With r²SCAN+rVV10, we obtain for tetragonal MgMnSi in P4/nmm a unit cell volume (Z = 2) of 99.24 Å³.
Calculations on orthorhombic Si(NH2)2 in Cmc2_1 with r²SCAN+rVV10 yield a unit cell volume (28 atoms) of 250.6 Å³.